Within r2SCAN+rVV10, In3AsS3 (R3m) is found to have a volume of the conventional unit cell (hexagonal axes, Z = 3) of 530.9 Å³ and a volume per atom of 25.28 Å³.